Simulation summary

Compound; Symmetry; Method; Result
FePt9Ta2; P4/mmm, No. 123; r2SCAN; "number of 5d electrons per tantalum atom in filled states 3.8; band center ε_5d − EF of occupied Ta states -4.55 eV; number of 3d electrons per iron atom in filled states 6.4; band center ε_3d − EF of occupied Fe states -3.73 eV; number of 5d electrons per platinum atom in filled states 8.9; band center ε_5d − EF of occupied Pt states -4.23 eV"
ordered Rb0.5K0.5C; Pnma, No. 62; r2SCAN; "number of 4p electrons per rubidium atom in filled states 6.0; Rb 4p-band center vs. VBM (occupied states) -10.55 eV; number of 3p electrons per potassium atom in filled states 6.0; K 3p-band center vs. VBM (occupied states) -12.87 eV; number of 2p electrons per carbon atom in filled states 3.3; C 2p-band center vs. VBM (occupied states) -1.14 eV"
PScSe4; P-1, No. 2; r2SCAN+rVV10; "number of 3d electrons per scandium atom in filled states 1.6; Sc 3d-band center vs. VBM (occupied states) -2.11 eV; number of 3p electrons per phosphorus atom in filled states 3.0; number of 4p electrons per selenium atom in filled states 4.5; Se 4p-band center vs. VBM (occupied states) -2.39 eV"
BaNiP; Cmce, No. 64; r2SCAN; "number of 5p electrons per barium atom in filled states 6.0; band center ε_5p − EF of occupied Ba states -13.92 eV; number of 3d electrons per nickel atom in filled states 9.0; band center ε_3d − EF of occupied Ni states -2.14 eV; number of 3p electrons per phosphorus atom in filled states 4.4; band center ε_3p − EF of occupied P states -3.39 eV"
In5Ti2Zr5; C2/m, No. 12; r2SCAN; "number of 4d electrons per zirconium atom in filled states 3.1; band center ε_4d − EF of occupied Zr states -1.55 eV; number of 3d electrons per titanium atom in filled states 2.8; band center ε_3d − EF of occupied Ti states -1.09 eV; number of 5s electrons per indium atom in filled states 1.1; band center ε_5s − EF of occupied In states -6.01 eV"
FePPd4Pt; P4/mmm, No. 123; r2SCAN; "number of 3p electrons per phosphorus atom in filled states 3.5; band center ε_3p − EF of occupied P states -5.46 eV"
LaZnB5O10; P21/c; r2SCAN; "number of 2p electrons per boron atom in filled states 1.1; B 2p-band center vs. VBM (occupied states) -5.18 eV; number of 2p electrons per oxygen atom in filled states 4.9; O 2p-band center vs. VBM (occupied states) -3.01 eV"
Pd2CrSe4; P4122; r2SCAN; "number of 4d electrons per palladium atom in filled states 8.9; band center ε_4d − EF of occupied Pd states -3.21 eV; number of 3d electrons per chromium atom in filled states 4.8; band center ε_3d − EF of occupied Cr states -2.24 eV; number of 4p electrons per selenium atom in filled states 4.4; band center ε_4p − EF of occupied Se states -3.52 eV"
ClF3Tc; Cmmm, No. 65; r2SCAN+rVV10; "number of 4d electrons per technetium atom in filled states 4.8; Tc 4d-band center vs. VBM (occupied states) -3.68 eV; number of 3p electrons per chlorine atom in filled states 5.0; Cl 3p-band center vs. VBM (occupied states) -3.96 eV; number of 2p electrons per fluorine atom in filled states 5.5; F 2p-band center vs. VBM (occupied states) -4.09 eV"
C3In3Mo2Ti4; C2/c, No. 15; r2SCAN; "number of 3d electrons per titanium atom in filled states 2.8; band center ε_3d − EF of occupied Ti states -2.56 eV; number of 4d electrons per molybdenum atom in filled states 5.1; band center ε_4d − EF of occupied Mo states -3.22 eV; number of 5s electrons per indium atom in filled states 1.1; band center ε_5s − EF of occupied In states -5.93 eV"
AuHf2Ir2; P4/mbm, No. 127; r2SCAN; "number of 5d electrons per hafnium atom in filled states 3.0; band center ε_5d − EF of occupied Hf states -3.19 eV; number of 5d electrons per iridium atom in filled states 8.0; band center ε_5d − EF of occupied Ir states -3.12 eV; number of 5d electrons per gold atom in filled states 9.6; band center ε_5d − EF of occupied Au states -4.62 eV"
Ba3InO9Rh2; P6_3/mmc, No. 194; r2SCAN; "number of 4d electrons per rhodium atom in filled states 6.8; Rh 4d-band center vs. VBM (occupied states) -3.95 eV; number of 2p electrons per oxygen atom in filled states 5.0; O 2p-band center vs. VBM (occupied states) -2.91 eV"
AsPd8; I4/mmm, No. 139; r2SCAN; "number of 4d electrons per palladium atom in filled states 9.3; band center ε_4d − EF of occupied Pd states -2.58 eV; number of 4s electrons per arsenic atom in filled states 1.7; band center ε_4s − EF of occupied As states -11.37 eV; number of 4p electrons per arsenic atom in filled states 3.2; band center ε_4p − EF of occupied As states -4.89 eV"
ordered Hf0.5Zr0.5CuGa; P-6m2, No. 187; r2SCAN; "number of 5d electrons per hafnium atom in filled states 3.0; band center ε_5d − EF of occupied Hf states -2.34 eV; number of 4d electrons per zirconium atom in filled states 3.2; band center ε_4d − EF of occupied Zr states -2.16 eV; number of 3d electrons per copper atom in filled states 9.6; band center ε_3d − EF of occupied Cu states -3.49 eV"
MnZn3; P63/mmc; r2SCAN; "number of 3d electrons per manganese atom in filled states 5.8; band center ε_3d − EF of occupied Mn states -3.00 eV; number of 3d electrons per zinc atom in filled states 10; band center ε_3d − EF of occupied Zn states -7.71 eV"
antiperovskite Mn3NSn; -; r2SCAN; "number of 2p electrons per nitrogen atom in filled states 4.4; band center ε_2p − EF of occupied N states -5.80 eV"